First-principles data

Formula & Symmetry & System & Theory & Remark & (0/-) defect level above the top of the valence band [eV] & (0/-) defect level below the bottom of the conduction band [eV] \\
\hline
WSnCu$_6$Se$_8$ & F$\bar{4}$3m, #216 & substitutional Fe on the Sn site & r2SCAN with HSE06 band edges & further charges may be stable & 0.25 & 0.80 \\